Crystal	Case	Theory	Remark	Result
defect chalcopyrite HgAl2Se4	nitrogen-for-selenium substitution, at the chemical potential limit most favorable to the defect	r2SCAN with HSE06 band edges	further charges may be stable	ΔEf(q = +1) with the Fermi energy at the VBM 3.10 eV; ΔEf(q = 0) with the Fermi energy at the VBM 2.88 eV; ΔEf(q = -1) with the Fermi energy at the VBM 3.78 eV
wurtzite-derived ZnSiN2	zinc antisite on the silicon site, at the chemical potential limit most favorable to the defect	r2SCAN with HSE06 band edges	further charges may be stable	ΔEf(q = +4) with the Fermi energy at the VBM 4.57 eV; ΔEf(q = +3) with the Fermi energy at the VBM 4.32 eV; ΔEf(q = +2) with the Fermi energy at the VBM 4.41 eV; ΔEf(q = +1) with the Fermi energy at the VBM 4.96 eV; ΔEf(q = -1) with the Fermi energy at the VBM 6.37 eV; ΔEf(q = -2) with the Fermi energy at the VBM 8.39 eV